ordered La3In0.5Ga0.5 (P4/mmm); r²SCAN; energy above the ground-state hull 41 meV atom⁻¹; cohesive energy (E_coh) 3.95 eV per atom; DOS at the Fermi level 1.29 per eV per atom; γ_bare 12.16 mJ/(mol K²); ρ 6.72 g/cm³
Ba3FeRu2O9 (P63/mmc); r²SCAN+U; energy above the ground-state hull 0.0 meV atom⁻¹; DOS at the Fermi level 0.22 per eV per atom; γ_bare 7.7 mJ/(mol K²); ρ 6.70 g/cm³
MgNiRuIn (F-43m); r²SCAN; energy above the ground-state hull 79 meV atom⁻¹; cohesive energy (E_coh) 3.86 eV per atom; DOS at the Fermi level 0.44 per eV per atom; γ_bare 4.12 mJ/(mol K²); ρ 8.26 g/cm³
BaMgAl3 (I-4m2); r²SCAN; energy above the ground-state hull 7 meV atom⁻¹; cohesive energy (E_coh) 3.13 eV per atom; DOS at the Fermi level 0.35 per eV per atom; γ_bare 4.15 mJ/(mol K²); ρ 3.20 g/cm³
BiRhTiO6 (P312); r²SCAN; energy above the ground-state hull 82 meV atom⁻¹; cohesive energy (E_coh) 5.00 eV per atom; DOS at the Fermi level 0.28 per eV per atom; γ_bare 5.94 mJ/(mol K²); ρ 7.14 g/cm³; formation energy with SOC -1.673 eV per atom
Ca8PtZn2 (C2/m); r²SCAN; energy above the ground-state hull 55 meV atom⁻¹; cohesive energy (E_coh) 2.57 eV per atom; DOS at the Fermi level 1.05 per eV per atom; γ_bare 27.2 mJ/(mol K²); ρ 3.18 g/cm³; formation energy with SOC -0.267 eV per atom
Sr2EuMoO6 (P2_1/c); r²SCAN; energy above the ground-state hull 0.0 meV atom⁻¹; cohesive energy (E_coh) 5.75 eV per atom; DOS at the Fermi level 0.31 per eV per atom; γ_bare 7.3 mJ/(mol K²); ρ 6.00 g/cm³
V9Fe3Ga4 (Pm); r²SCAN; energy above the ground-state hull 44 meV atom⁻¹; cohesive energy (E_coh) 4.41 eV per atom; DOS at the Fermi level 0.63 per eV per atom; γ_bare 23.8 mJ/(mol K²); ρ 7.24 g/cm³
Zr4BiAsP2 (P-6m2); r²SCAN; energy above the ground-state hull 5 meV atom⁻¹; cohesive energy (E_coh) 5.64 eV per atom; DOS at the Fermi level 0.24 per eV per atom; γ_bare 4.56 mJ/(mol K²); ρ 7.13 g/cm³; formation energy with SOC -1.300 eV per atom
Hf2ZrAgN (P4/mmm); r²SCAN; energy above the ground-state hull 82 meV atom⁻¹; cohesive energy (E_coh) 6.00 eV per atom; DOS at the Fermi level 0.43 per eV per atom; γ_bare 5.05 mJ/(mol K²); ρ 10.93 g/cm³; formation energy with SOC -0.787 eV per atom
CaScIn2 (P4/mmm); r²SCAN; energy above the ground-state hull 32 meV atom⁻¹; cohesive energy (E_coh) 3.27 eV per atom; DOS at the Fermi level 0.49 per eV per atom; γ_bare 4.68 mJ/(mol K²); ρ 5.21 g/cm³
W3Cr13 (Amm2); r²SCAN; energy above the ground-state hull 110 meV atom⁻¹; cohesive energy (E_coh) 4.22 eV per atom; DOS at the Fermi level 0.16 per eV per atom; γ_bare 6.1 mJ/(mol K²); ρ 9.51 g/cm³; formation energy with SOC 0.115 eV per atom